Computed values

Formula  Space group  Functional  Volume of the unit cell [Å³]  Number of atoms in the cell
cubic La2FeScSe6  Fm-3m, cubic  CHGNet 0.3.0 (machine-learned potential)  928.1  40